Computed values

formula & method & Debye sound velocity [km s⁻¹] & fastest elastic wave speed in any crystal direction [km s⁻¹] & speed of the slowest acoustic mode in its slowest direction [km s⁻¹] & acoustic impedance Z (polycrystal) [MRayl] & amorphous limit of the lattice thermal conductivity at room temperature from the Cahill model [W/m·K] \\
\hline
alpha-beryllia & r²SCAN+rVV10 & 8.18 & 12.89 & 6.99 & 37.1 & 1.95 \\